We ran PET-MAD-S 1.6 (machine-learned potential) on orthorhombic TaP (space group Pnma) and found that its cell volume is 127.5 Å³ and its number of formula units Z is 4.
When tetragonal Be2CuAlS4 (space group I-42m) is calculated with DFT-r2SCAN, the unit cell volume (16 atoms) is 261.6 Å³.
When TaMn3Al2 (space group I4/mmm) is calculated with DFT-r2SCAN, the cell volume V is 349.0 Å³, the number of formula units Z is 4 and the volume per atom is 14.54 Å³.
We ran r2SCAN+rVV10 on triclinic IrV2S6 (space group P-1) and found that its unit cell volume is 330.5 Å³ and its number of formula units Z is 2.
We ran r2SCAN+rVV10 on monoclinic IrPt2Ni5Si8 (space group Pm) and found that its unit cell volume (Z = 1) is 206.8 Å³.
We ran DFT-HSE06 on monoclinic HfZr2C2 (space group C2/m) and found that its volume of the unit cell is 153.1 Å³ and its number of atoms in the cell is 10.
When orthorhombic SrZrSi (space group Pmmn) is calculated with DFT-r2SCAN, the conventional cell volume is 2048 Å³ and the number of formula units Z is 24.
We ran DFT-r2SCAN on Na2O (space group Pn-3m) and found that its unit cell volume is 124.1 Å³ and its number of formula units Z is 2.
We ran DFT-HSE06 on HfTiNiW3 (space group R3m) and found that its conventional cell volume (hexagonal axes) is 296.1 Å³ and its number of atoms in the cell is 18.
We ran HSEsol on hexagonal Co4PtNi (space group P-6m2) and found that its unit cell volume (6 atoms) is 73.02 Å³.
When cubic Li4RhPd6P6 (space group Im-3m) is calculated with DFT-r2SCAN, the unit cell volume is 482.1 Å³, the number of atoms in the cell is 34 and the volume per atom is 14.18 Å³.
We ran r2SCAN+rVV10 on Sr3N8 (space group P4/mmm) and found that its unit cell volume (11 atoms) is 180.9 Å³.
We ran r2SCAN+D3(BJ) on trigonal WReSe3Te (space group P3m1) and found that its cell volume V (12 atoms) is 258.1 Å³.
When trigonal CuInO2 (space group P3m1) is calculated with SevenNet-0 (machine-learned potential), the cell volume V (4 atoms) is 56.92 Å³.
When rhombohedral Ba3Mn2O8 (space group R-3m) is calculated with DFT-HSE06, the cell volume V (hexagonal axes, 39 atoms) is 608.4 Å³ and the volume per atom is 15.60 Å³.
When monoclinic Zn2SeS (space group Cm) is calculated with SevenNet-l3i5 (machine-learned potential), the cell volume V is 351.6 Å³, the number of atoms in the cell is 16 and the volume per atom is 21.98 Å³.